Q: What does r2SCAN give for Fr2CsH3 (P-3m1, No. 164)?
A: The total spin moment is 0.00 μB/formula unit.

Task: estimate the r2SCAN result for Hf5Si3 (P63/mcm, No. 193).
Answer: magnetic moment 0.00 μB per formula unit